Calculated properties

NiGa2GeO6 [C2/c, #15] / r2SCAN+U / stiffness coefficient c11 320 GPa / stiffness coefficient c12 110 GPa / stiffness coefficient c13 129 GPa / stiffness coefficient c22 310 GPa / stiffness coefficient c23 134 GPa / stiffness coefficient c33 353 GPa
C12H17ClFNO [P21, #4] / r2SCAN+rVV10 shifted to the HSE06 gap / long-wavelength index of refraction 1.68 / clamped-ion dielectric permittivity ε(∞) 2.81 / real refractive index (589 nm) 1.70 / zero-frequency electronic birefringence Δn(0) 0.144 / refractive-index anisotropy at 589 nm 0.160 / Abbe coefficient 36
ordered In0.5Al0.5P [P-4m2, #115], phosphorus-site germanium / r2SCAN, against HSE06's band edges / donor CTL below the CB minimum 2.00 eV / acceptor ionisation energy (EA − EV) 0.73 eV / deepest defect level measured from the nearest band edge 0.73 eV / peak emission energy Eem of the defect 1.29 eV / classical carrier capture barrier ΔEb 1.65 eV
Pt3SeS3Te2 [P3m1, #156], +2.4% biaxial strain in the (0001) plane / rVV10 / average volume per atom 21.9 Å^3/atom
BaVO3 [Pm-3m] / PBEsol+DMFT at 600 K, paramagnetic / ratio of the DMFT effective mass to the band mass 1.70 / DMFT Sommerfeld coefficient per mole of formula units 8.8 mJ/(mol K²) / DMFT local moment μ_loc (instantaneous) 1.595 Bohr magnetons / long-time local moment from DMFT 0.45 Bohr magnetons / Eg (DMFT, paramagnetic) 0.0 eV
a-GeAsTeS (atomic ratio Ge:As:Te:S = 10:20:48:22) / r2SCAN with HSE06's shift (remark: a learned potential made the glass; this method failed a lab check: Tauc gap, between like materials) / calculated Tauc gap 0.843 eV
Rb6Cu4Pd5S12 [C2/m, #12] / r2SCAN+rVV10 / formation energy from the elements -0.75 eV/atom
Zr4CN3 [P4/mmm], B substituting for C, 1 in 4 / SevenNet-0 (machine-learned potential) / energy of substitution 0.61 eV
MnFe2 [Fmmm] / DFT-PBEsol / total magnetic moment per atom 1.65 μ_B/atom
CaRu4Si2 [Cmmm] / DFT-r2SCAN / average atomic basin volume of calcium from Bader analysis 12.5 Å^3 / average atomic basin volume of ruthenium from Bader analysis 16.1 Å^3 / average atomic basin volume of silicon from Bader analysis 16.2 Å^3
Rb4Li2BiSb [Amm2, #38], +1.5% uniaxial strain along [001] / PET-OMat-S (machine-learned potential) / strain energy Es 0.333 meV atom⁻¹ / uniaxial stress (tension positive) 0.175 GPa
Rb2AgAsS4 [P-1, #2], hole carriers / r2SCAN + spin-orbit coupling / Seebeck coefficient (1e+18 cm⁻³ doping, 900 K) 790 μV K⁻¹ / Seebeck coefficient (1e+19 cm⁻³ doping, 900 K) 592 μV K⁻¹ / Seebeck coefficient (1e+20 cm⁻³ doping, 900 K) 394 μV K⁻¹ / Seebeck coefficient (1e+21 cm⁻³ doping, 900 K) 199 μV K⁻¹
rh-indium sesquioxide, interstitial oxygen / r2SCAN with HSE06 band edges / unpaired electron number in the q = +2 state 2 / unpaired electron number in the q = +1 state 1 / unpaired electron number in the q = 0 state 0.00
PbHgSSe [P3m1] / PET-OMAD-S (machine-learned potential) / c44 14.13 GPa / isotropic Poisson ratio (VRH) 0.351 / polycrystalline longitudinal elastic wave velocity vl 2.907 km/s / transverse sound velocity vt of the polycrystalline aggregate 1.394 km/s / Debye temperature from elastic constants 154.4 K
TlSb4F13 [I-4, #82] / DFT-r2SCAN / mean vibrational wavenumber of the Tl sublattice 41 1/cm / mean vibrational wavenumber of the Sb sublattice 149 1/cm / mean vibrational wavenumber of the F sublattice 264 1/cm
α′-Ag3In / DFT-r2SCAN / root-mean-square displacement of Ag along one axis at 298 K 0.113 Å / root-mean-square displacement of In along one axis at 298 K 0.106 Å